DFT results

crystal  space group  system  theory  result
Rb2Sr2Nb3O10  #139  -  r2SCAN+rVV10  formation enthalpy -3.01 eV/atom
BeCdGe2P4  #82  oxygen substituting for phosphorus (OP), Δμ at the growth limit of lowest defect ΔH_f  r2SCAN with HSE06 band edges  defect formation energy at the valence band maximum (q = +1) 2.92 eV; defect formation energy at the valence band maximum (q = 0) 3.14 eV; defect formation energy at the valence band maximum (q = -1) 3.79 eV
SrCuInSe3  #11  -  r2SCAN+rVV10  C46 1.3 GPa
CoRuCu16  #12  -  DFT-PBEsol  volume 11.4 Å^3/atom
MgZrZn17  R3m  -  DFT-r2SCAN  product of resistivity and electron mean free path along the least favourable axis 23.9 ×10⁻¹⁶ Ω m²
Zr2Ir5AlB2  #127  -  DFT-r2SCAN  Drude plasma energy ħΩ_p 4.33 eV; √⟨v_F²⟩ 5.60 ×10⁵ m/s; resistivity–mean free path product (ρλ) 15.6 ×10⁻¹⁶ Ω m²; lowest plasma frequency ω_p 1.56 eV; max. plasma freq. 7.16 eV; ρ_0λ along the best axis 5.75 ×10⁻¹⁶ Ω m²
Pt5In  #189  silver substituting for platinum (AgPt) (next to 2 In and 10 Pt), substituted fraction x = 1/30  HSE12  electronic DOS in a window of about ±0.4 eV centered on the Fermi energy 0.609 states/eV per atom
TlAg2InS4  #82  -  DFT-HSE06  calculated minimum direct band gap 0.88 eV; calculated E_g^SOC 0.88 eV
Ba3La3MgTe8  R-3m  -  r2SCAN+rVV10  ε_2 at 0.5 eV excluding the intraband (Drude) term 0.24; ε_2 at 0.75 eV excluding the intraband (Drude) term 0.08; ε_2 at 1 eV excluding the intraband (Drude) term 0.53; ε_2 at 1.25 eV excluding the intraband (Drude) term 0.55; ε_2 at 1.5 eV excluding the intraband (Drude) term 0.69; ε_2 at 2 eV excluding the intraband (Drude) term 0.29
B2Al3P3Sb2  #160  -  TASK  electronic DOS in a window of about ±0.2 eV centered on the Fermi energy 0.060 states/eV per atom
H-type La2Si2O7  P-1  -  DFT-r2SCAN  lanthanum phonon band centre 130 cm⁻¹; silicon phonon band centre 590 cm⁻¹; oxygen phonon band centre 469 cm⁻¹
PdIn/InGaP2(110)  -  -  DFT-r2SCAN  interfacial energy per unit area (γ_int) 0.74 J/m²
CsMnO2  #15  -  r2SCAN+U  m_e* 0.91 m_0
C4H10NO5P  #2  -  DFT-HSE06  calculated VBM–CBM gap 7.79 eV
MgMo2O5  #63  -  r2SCAN+U  density ρ 4.89 g cm⁻³; decomposition energy ΔE_d (compound minus competing phases) 95 meV/atom
Ti4TaCrC4  #156  -  HISS  net magnetic moment μ 0.27 Bohr magnetons per atom